Simulation summary

DFT (r2SCAN) run on Y2PSe (space group Pmmn) finished: 450 nm reflectance = 23 %, 550 nm reflectance = 15 %, 633 nm reflectance = 9 %, 650 nm reflectance = 10 %
DFT (r2SCAN) run on Ta₂NbRh₃ (space group Pmma) finished: 450 nm reflectance = 56 %, 550 nm reflectance = 57 %, 633 nm reflectance = 59 %, 650 nm reflectance = 60 %
DFT (r2SCAN) run on CaAu₂P (space group Cm) finished: 450 nm reflectance = 52 %, 550 nm reflectance = 34 %, 633 nm reflectance = 29 %, 650 nm reflectance = 29 %
DFT (r2SCAN) run on GdMnB4 (space group Pbam) finished: 450 nm reflectance = 43 %, 550 nm reflectance = 44 %, 633 nm reflectance = 46 %, 650 nm reflectance = 46 %
DFT (r2SCAN) run on Cu₄Au₃Ge (space group P4/mmm) finished: 450 nm reflectance = 56 %, 550 nm reflectance = 67 %, 633 nm reflectance = 76 %, 650 nm reflectance = 78 %
DFT (r2SCAN) run on Zr₂Ag₃ (space group P4/nmm) finished: 450 nm reflectance = 56 %, 550 nm reflectance = 52 %, 633 nm reflectance = 55 %, 650 nm reflectance = 55 %
DFT (r2SCAN) run on NiBi (space group Cmcm) finished: 450 nm reflectance = 53 %, 550 nm reflectance = 58 %, 633 nm reflectance = 66 %, 650 nm reflectance = 67 %
DFT (r2SCAN) run on La₄CoZn₃ (space group P4/mmm) finished: 450 nm reflectance = 60 %, 550 nm reflectance = 59 %, 633 nm reflectance = 55 %, 650 nm reflectance = 56 %
DFT (r2SCAN) run on NiSiAsP2 (space group Cm) finished: 450 nm reflectance = 44 %, 550 nm reflectance = 45 %, 633 nm reflectance = 42 %, 650 nm reflectance = 41 %
DFT (r2SCAN) run on TiAuZn (space group P6₃/mmc) finished: 450 nm reflectance = 50 %, 550 nm reflectance = 59 %, 633 nm reflectance = 62 %, 650 nm reflectance = 62 %
DFT (r2SCAN) run on Ca₂Cu₃ZnGa₄ (space group P4̄m2) finished: 450 nm reflectance = 62 %, 550 nm reflectance = 72 %, 633 nm reflectance = 71 %, 650 nm reflectance = 70 %
r2SCAN+rVV10 run on SrCoB (space group P4/nmm) finished: 450 nm reflectance = 27 %, 550 nm reflectance = 36 %, 633 nm reflectance = 38 %, 650 nm reflectance = 38 %
DFT (r2SCAN) run on SrPt₂Al₂ (space group P4/nmm) finished: 450 nm reflectance = 59 %, 550 nm reflectance = 66 %, 633 nm reflectance = 69 %, 650 nm reflectance = 69 %
DFT (r2SCAN) run on YMg2Ga6 (space group P6/mmm) finished: 450 nm reflectance = 71 %, 550 nm reflectance = 72 %, 633 nm reflectance = 70 %, 650 nm reflectance = 71 %
DFT (r2SCAN) run on RhZnGe (space group I4/mmm) finished: 450 nm reflectance = 52 %, 550 nm reflectance = 53 %, 633 nm reflectance = 49 %, 650 nm reflectance = 48 %
DFT (r2SCAN) run on rock-salt SnP (space group Fm-3m) finished: 450 nm reflectance = 71 %, 550 nm reflectance = 69 %, 633 nm reflectance = 60 %, 650 nm reflectance = 58 %
DFT (r2SCAN) run on Sc₂TiIr₅B₂ (space group P4/mbm) finished: 450 nm reflectance = 51 %, 550 nm reflectance = 50 %, 633 nm reflectance = 51 %, 650 nm reflectance = 50 %
DFT (r2SCAN) run on La₂Cu₄Al₃Sn (space group P4̄m2) finished: 450 nm reflectance = 51 %, 550 nm reflectance = 53 %, 633 nm reflectance = 51 %, 650 nm reflectance = 51 %
DFT (r2SCAN) run on YSc₂S₂ (space group R3̄m) finished: 450 nm reflectance = 34 %, 550 nm reflectance = 50 %, 633 nm reflectance = 58 %, 650 nm reflectance = 59 %
DFT (r2SCAN) run on Mn₂FeNi (space group I4̄m2) finished: 450 nm reflectance = 59 %, 550 nm reflectance = 55 %, 633 nm reflectance = 52 %, 650 nm reflectance = 52 %
DFT (r2SCAN) run on V6MnFe (space group Pm-3) finished: 450 nm reflectance = 55 %, 550 nm reflectance = 65 %, 633 nm reflectance = 67 %, 650 nm reflectance = 67 %
DFT (r2SCAN) run on Y₅AgZn₂ (space group I4/mcm) finished: 450 nm reflectance = 48 %, 550 nm reflectance = 60 %, 633 nm reflectance = 65 %, 650 nm reflectance = 66 %
DFT (r2SCAN) run on La₂Rh₁₂Si₇ (space group P6̄) finished: 450 nm reflectance = 51 %, 550 nm reflectance = 55 %, 633 nm reflectance = 56 %, 650 nm reflectance = 57 %
r2SCAN+rVV10 run on Ba₆Ag₂Zn (space group Fmmm) finished: 450 nm reflectance = 40 %, 550 nm reflectance = 49 %, 633 nm reflectance = 56 %, 650 nm reflectance = 58 %
DFT (r2SCAN) run on MoNi₄Pd (space group F4̄3m) finished: 450 nm reflectance = 63 %, 550 nm reflectance = 67 %, 633 nm reflectance = 73 %, 650 nm reflectance = 72 %
DFT (r2SCAN) run on Pt6ZnSn (space group P4/mmm) finished: 450 nm reflectance = 62 %, 550 nm reflectance = 65 %, 633 nm reflectance = 64 %, 650 nm reflectance = 63 %
DFT (r2SCAN) run on Sc₂RhGa₃ (space group Fmmm) finished: 450 nm reflectance = 49 %, 550 nm reflectance = 54 %, 633 nm reflectance = 55 %, 650 nm reflectance = 56 %
DFT (r2SCAN) run on NiAlAs (space group F4̄3m) finished: 450 nm reflectance = 51 %, 550 nm reflectance = 46 %, 633 nm reflectance = 44 %, 650 nm reflectance = 44 %
DFT (r2SCAN) run on PdCu₄Zn (space group C2/m) finished: 450 nm reflectance = 57 %, 550 nm reflectance = 63 %, 633 nm reflectance = 70 %, 650 nm reflectance = 72 %
DFT (r2SCAN) run on ZrNi4Zn8 (space group I4/mmm) finished: 450 nm reflectance = 54 %, 550 nm reflectance = 56 %, 633 nm reflectance = 57 %, 650 nm reflectance = 56 %
DFT (r2SCAN) run on MoRu₆Ga₅ (space group Immm) finished: 450 nm reflectance = 55 %, 550 nm reflectance = 53 %, 633 nm reflectance = 51 %, 650 nm reflectance = 51 %
DFT (r2SCAN) run on Pt₈SiB₂ (space group C2/m) finished: 450 nm reflectance = 55 %, 550 nm reflectance = 58 %, 633 nm reflectance = 57 %, 650 nm reflectance = 57 %